Simulation summary

Formula  Symmetry  Functional  Result
CoPt5Zn4  P4/mmm  DFT-LDA  magnetic moment 2.31 μB per formula unit
Mg4Ni6PSi  R-3m, no. 166  GGA-PBEsol  net magnetic moment 0.00 μB/formula unit